Calculations on As2 S1 Zr2 (space group I4/mmm) with DFT-r2SCAN yield a unit cell volume of 325.8 Å³ and a number of formula units Z of 2.
With DFT-r2SCAN, we obtain for Au3 Mn2 Pd1 (space group Cmmm) a unit cell volume (Z = 2) of 195.6 Å³.
With DFT-PBEsol, we obtain for Au1 Na4 Pb4 Pd3 (space group C222) a unit cell volume (Z = 2) of 536.8 Å³ and a volume per atom of 22.37 Å³.
Calculations on Al2 Ga1 O6 Sc1 (space group P2_1/c) with DFT-PBE yield a unit cell volume (Z = 2) of 202.5 Å³ and a volume per atom of 10.13 Å³.
Calculations on Mo3W5 (space group Pmm2) with DFT-PBEsol yield a unit cell volume (8 atoms) of 126.5 Å³.
Calculations on Ca1 Hg1 Ni2 (space group Pmma) with DFT-r2SCAN yield a unit cell volume of 140.5 Å³ and a number of formula units Z of 2.
Calculations on Cu2 Te1 (space group Cmcm) with r2SCAN+rVV10+SOC yield a unit cell volume (12 atoms) of 233.6 Å³.
Calculations on Al1 N15 V14 (space group R3m) with DFT-r2SCAN yield a unit cell volume (hexagonal axes, 90 atoms) of 762.3 Å³.
With DFT-r2SCAN, we obtain for Al1 Ge1 Nd1 (space group I4_1md) a unit cell volume (Z = 4) of 267.1 Å³.
With DFT-PBE, we obtain for Ag2 F12 Mn3 (space group P-4m2) a unit cell volume of 248.4 Å³ and a number of formula units Z of 1.
Calculations on Mg1 Sc1 Ta1 (space group I4mm) with MS0 yield a unit cell volume (Z = 2) of 124.3 Å³.
Calculations on C1 Ge3 Pb2 Si2 (space group Cm) with DFT-r2SCAN yield a unit cell volume (Z = 2) of 365.4 Å³.